Computed values

We ran r2SCAN + spin-orbit coupling on In4AsP3 (Amm2) (remark: The undoped crystal's own electrons and holes change the coefficient by 10 μV/K or more up to 10¹⁸ per cm³ at 900 K, and the second set's often at heavier doping and lower temperature too. Those values hang on the gap, and on giving electrons and holes the same relaxation time. r2SCAN usually makes a gap too narrow. HSE06 gives these bands a gap of 1.06 eV) and found that its thermoelectric power of the undoped crystal at 600 K with density-of-states scattering is -611 μV K⁻¹ and its thermoelectric power of the undoped crystal at 900 K with density-of-states scattering is -394 μV K⁻¹. When HfCu₂P₂ (P3̄m1, trigonal) is calculated with r2SCAN + spin-orbit coupling (remark: The undoped crystal's own electrons and holes change the coefficient by 10 μV/K or more up to 10²¹ per cm³ at 300 K, up to 10²¹ at 600 K and up to 10²¹ at 900 K, and the second set's often at heavier doping and lower temperature too. Those values, of which some even have their sign reversed, hang on the overlap, and on giving electrons and holes the same relaxation time. r2SCAN can close a real gap), the thermoelectric power of the undoped crystal at 300 K with density-of-states scattering is 2 μV K⁻¹, the thermoelectric power of the undoped crystal at 600 K with density-of-states scattering is 6 μV K⁻¹ and the thermoelectric power of the undoped crystal at 900 K with density-of-states scattering is 12 μV K⁻¹.